Calculated properties

With r²SCAN+U, we obtain for tetragonal RhVO$_{4}$ (rhodium vanadium oxide) in No. 109 a total magnetic moment of 0.00 μB/formula unit.

With DFT (r2SCAN), we obtain for cubic Rb$_{2}$KInF$_{6}$ (rubidium potassium indium fluoride) in No. 225 a net magnetic moment of 0.00 μB per formula unit.

Calculations on rhombohedral RhTe$_{6}$I$_{3}$ in No. 167 with r²SCAN+D4 yield a net moment of 0.00 μB/formula unit.

With r²SCAN+rVV10, we obtain for epsilon-Ti$_{2}$N a total spin moment of 0.00 μB per formula unit.

Calculations on GdIr2B2 in Fddd with DFT (r2SCAN) yield a net magnetic moment of 7.33 μB per formula unit.

Calculations on orthorhombic CuCr$_{2}$S$_{4}$ (copper chromium sulfide) in No. 62 with DFT (r2SCAN) yield a total magnetic moment of 5.00 μB per formula unit.

Calculations on trigonal CoBr$_{2}$ (cobalt bromide) in No. 164 with r²SCAN+rVV10 (remark: other calculations of this phase find no net moment) yield a total magnetic moment of 3.00 μB per formula unit.

With DFT (r2SCAN), we obtain for trigonal Li$_{2}$EuO$_{2}$ (lithium europium oxide) in No. 164 (remark: the magnetic order is undecided) a total spin moment of 7.0 μB per formula unit.

With PBEsol+SOC, we obtain for orthorhombic intermetallic PdNi$_{2}$CoIn$_{2}$ in No. 65 (remark: another spin order may be lower) a net moment of 2.76 μB/formula unit.

Calculations on orthorhombic FeAlCrO$_{4}$ (iron aluminum chromium oxide) in No. 74 with DFT (r2SCAN) yield a magnetic moment of 1.00 μB per formula unit.

With DFT (r2SCAN), we obtain for NaLiC12 in P6/mmm a magnetic moment per formula unit of 0.00 μB.

With r²SCAN+U, we obtain for tetragonal TlMoF$_{8}$ (thallium molybdenum fluoride) in No. 119 (remark: the magnetic order is undecided) a total magnetic moment per formula unit of 1.0 μB.

With DFT (r2SCAN), we obtain for monoclinic intermetallic Co$_{3}$IrNi in No. 8 (remark: another spin order may be lower) a magnetic moment per formula unit of 7.30 μB.

Calculations on tetragonal CoTiAs$_{2}$O$_{6}$ in No. 122 with r²SCAN+U yield a magnetic moment per formula unit of 0.00 μB.

Calculations on rhombohedral NiSi$_{4}$P$_{3}$ in No. 160 with DFT (r2SCAN) yield a magnetic moment of 0.00 μB per formula unit.

With r²SCAN+rVV10, we obtain for tetragonal Hf$_{15}$SiO$_{32}$ in No. 115 a total magnetic moment per formula unit of 0.00 μB.

Calculations on K3IrB in P4/nmm with DFT (r2SCAN) yield a total spin moment per formula unit of 0.00 μB.

With DFT (r2SCAN), we obtain for hexagonal intermetallic NaLiGa$_{4}$ in No. 191 a magnetic moment of 0.00 μB per formula unit.

Calculations on orthorhombic KAlTiO$_{4}$ (potassium aluminum titanium oxide) in No. 33 with DFT (r2SCAN) yield a magnetic moment of 0.00 μB/formula unit.

With DFT (PBE), we obtain for hexagonal GdPdAl a magnetic moment per formula unit of 0.00 μB.

Calculations on rhombohedral CaCrH$_{6}$ (calcium chromium hydride) in No. 148 with DFT (r2SCAN) (remark: another spin order may be lower) yield a net magnetic moment of 2.56 μB per formula unit.

Calculations on tetragonal CsGaSnTe$_{4}$ (cesium gallium tin telluride) in No. 85 with r²SCAN+rVV10 yield a magnetic moment per formula unit of 0.00 μB.

With r²SCAN+U+rVV10, we obtain for CaPbCrCl6 in Cc a total magnetic moment per formula unit of 4.00 μB.

Calculations on trigonal BaCrReO$_{6}$ (barium chromium rhenium oxide) in No. 149 with DFT (r2SCAN) yield a total spin moment of 0.00 μB/formula unit.

Calculations on L12 Fe$_{3}$Ge with DFT (PBE) yield a total spin moment per formula unit of 6.4 μB.

With r²SCAN+rVV10, we obtain for orthorhombic KNiRu$_{2}$As$_{3}$ (potassium nickel ruthenium arsenide) in No. 71 a total magnetic moment of 0.00 μB per formula unit.

With HSEsol, we obtain for orthorhombic BaCu$_{2}$O$_{4}$ (barium copper oxide) in No. 74 a total magnetic moment of 0.00 μB per formula unit.

Calculations on rhombohedral YOCl with r²SCAN+rVV10 yield a net moment per formula unit of 0.00 μB.

Calculations on rhombohedral ScZrCN in No. 160 with DFT (r2SCAN) yield a total spin moment of 0.00 μB per formula unit.

With hybrid DFT (HSE06), we obtain for RaZnOSe in Cmcm a magnetic moment of 0.00 μB/formula unit.

With DFT (PBE), we obtain for monoclinic CuGaF$_{6}$ (copper gallium fluoride) in No. 14 a magnetic moment of 0.00 μB/formula unit.

With DFT (r2SCAN), we obtain for B2 CoSi a total spin moment of 0.90 μB per formula unit.